Compound, Symmetry, System, Theory, Result
monoclinic iodyl fluoride, "Cc, no. 9", +1% biaxial strain parallel to (010), rVV10, theoretical minimum direct energy gap 2.549 eV
cubic iron silicide Fe13Si3, "Pm-3m, no. 221", neutral vacancy on the Fe sublattice, DFT (r2SCAN), vacancy-induced change in total magnetic moment -0.72 Bohr magnetons